Calculated properties

compound  space group  functional  result
LuO(OH)  P21/m  HSE06  unit-cell volume 83.76 Å³; number of atoms in the cell 8
Tl3CuNb2Se12  P21/c  PBEsol  unit-cell volume 1854 Å³; number of formula units Z 4
Ca2N2F  C2/c  PBEsol  unit-cell volume 290.2 Å³; number of atoms in the cell 20; volume per atom 14.51 Å³
CaIn2Pb2  Cmmm  r2SCAN+rVV10  unit-cell volume 549.6 Å³; number of formula units Z 4; volume per atom 27.48 Å³